Computed values

Within r2SCAN shifted to the HSE06 gap, PbK2RbF8 (No. 10) is found to have a static refractive index n(0) of 1.43, a high-frequency dielectric constant ε_∞ of 2.06, a 589 nm refractive index of 1.45, a birefringence Δn at long wavelengths of 0.101, a 589 nm birefringence of 0.120 and an Abbe no. of 39. Within r²SCAN, Ga3PtPd2Zr3 (No. 174) is found to have a plasma energy ħω_p of 1.61 eV, an rms electron group velocity at E_F of 2.04 ×10⁵ m/s, a ρ_0 × λ of 43.1 ×10⁻¹⁶ Ω m², a minimum plasma frequency of 1.09 eV, a maximum Drude plasma frequency of 2.33 eV and a best-axis ρλ of 23.5 ×10⁻¹⁶ Ω m². Within HSE, Ir7Ga (Fm-3m) (remark: doubtful: it includes the strain energy of another functional's geometry) is found to have an enthalpy of formation of -0.13 eV/atom. La2CrNi3As4 (P-4m2) was studied in r²SCAN (remark: metallic, and in good metals electrons carry most of the heat), where its B/G equals 2.09, its speed of longitudinal sound waves equals 4.89 km/s, its shear-wave speed c_s equals 2.64 km/s, its average speed of sound equals 2.95 km/s, its Θ_D equals 337 K and its κ_min equals 0.83 W m⁻¹ K⁻¹. ordered InSb0.5As0.5 (No. 115) was studied in r2SCAN+rVV10, where its modulus of rigidity equals 24.8 GPa, its E equals 64.2 GPa, its Poisson ratio (ν) equals 0.29, its calculated density equals 5.65 g/cm^3, its bulk modulus under hydrostatic loading equals 52.0 GPa and its universal anisotropy factor A_U equals 0.60. IrNi2Ta (No. 38) was studied in r²SCAN, where its 5d-projected electron count per Ta site in the occupied bands equals 4.0, its occupied Ta 5d band center relative to the Fermi level equals -3.63 eV, its 3d-projected electron count per Ni site in the occupied bands equals 8.8, its occupied Ni 3d band center relative to the Fermi level equals -2.24 eV, its 5d-projected electron count per Ir site in the occupied bands equals 8.0 and its occupied Ir 5d band center relative to the Fermi level equals -3.91 eV. Y2CBi (No. 166) was studied in r²SCAN, where its magnitude of C_Q(Bi) equals 809 MHz and its maximum bismuth nuclear quadrupole resonance (NQR) frequency equals 135 MHz. Within a learned potential, amorphous Sr-doped SiO2 (7 cation % Sr) is found to have a mass density (ρ) of 2.353 g/cm^3, an atomic number density of 65.760 atoms/nm³ and a mean coordination of the cations of 4.170. SrCsAsS4 (No. 11) was studied in r2SCAN+rVV10, where its electron effective mass equals 0.85 mₑ. Within r²SCAN, Al4AuBa2Si3 (No. 115) is found to have a volume-normalized absorption cross section of a small nanosphere in water (400–700 nm) of 14 μm²/μm³ and a volume-normalized absorption cross section of a small nanosphere in water (700–1350 nm) of 4.6 μm²/μm³. a P4/nmm LaOF(100)/P63/mmc MoSe2(0001) stack, lattice match 2 was studied in r2SCAN+rVV10, where its work of separation (WoS) equals 0.372 J m-2, its smallest cross-interface atomic separation equals 3.28 Å and its dipole-induced potential shift at the interface equals -0.457 eV. Within r2SCAN+rVV10, a P-3m1 BaMg2P2(10-11)/Pm-3m SrZrO3(110) stack, lattice match 2 is found to have a work of separation (WoS) of 0.939 J m-2, a smallest cross-interface atomic separation of 1.93 Å and a dipole-induced potential shift at the interface of -0.359 eV. Within r²SCAN, TiFe2Co (F-43m) is found to have a m(Ti) of -0.74 μ_B and a m(Co) of 1.56 μ_B. Within WC, Ga2TiZn (No. 123) is found to have a theoretical band gap E_g of 0.00 eV. The (001) surface of Sc3Se2S2 (C2/m) was studied in r2SCAN+rVV10, where its surface energy equals 0.66 J m-2. S at the F position in PbBaF6 (No. 148) was studied in r2SCAN with HSE06 band edges (remark: further charges may be stable), where its no. of unpaired electrons for defect charge +3 equals 0.00, its no. of unpaired electrons for defect charge +2 equals 1, its no. of unpaired electrons for defect charge +1 equals 0.00, its no. of unpaired electrons for defect charge 0 equals 1 and its no. of unpaired electrons for defect charge -1 equals 0.00.